Simulation summary

## Cu3Al in Pm-3n, Cd incorporated on the Al sublattice (CdAl), sublattice concentration 1/8
r2SCAN meta-GGA results
DOS within ~0.4 eV of EF: 0.290 states/eV per atom